DFT results

| Formula | Symmetry | Theory | Result |
|---|---|---|---|
| C6H18HgMnN4Sb2Se5 | P-1, triclinic | r2SCAN+rVV10 | exfoliation energy 18.9 meV/Å²; exfoliation energy 20 meV/atom; layer ionisation energy 3.84 eV; layer electron affinity 2.20 eV |
| Nb2Te | P4/nmm, tetragonal | optB86b-vdW | exfoliation energy 33.3 meV/Å² |
| BiInS2 | R3m | r2SCAN+rVV10 | exfoliation energy 23.1 meV/Å²; exfoliation energy 80 meV/atom; exfoliation energy without relaxing the layer 28.2 meV/Å²; exfoliation energy from a better stacking 24.8 meV/Å² |
| Pb(AsF6)2 | P-4m2, tetragonal | r2SCAN+rVV10 | exfoliation energy 9.0 meV/Å²; exfoliation energy 18 meV/atom; layer ionisation energy 10.57 eV |
| TaMo4Se10 | P1, triclinic | r2SCAN+rVV10 | exfoliation energy 25.3 meV/Å²; exfoliation energy 82 meV/atom; layer states at Fermi level 0.41 per eV per atom; layer work function 5.62 eV; layer thickness between outermost nuclei 3.34 Å |